Simulation summary

Mg4ZnCdO6 [C2/m] by r²SCAN → mean distance from Cd to its 6 nearest neighbours 2.275 Å, mean distance from Zn to its 6 nearest neighbours 2.189 Å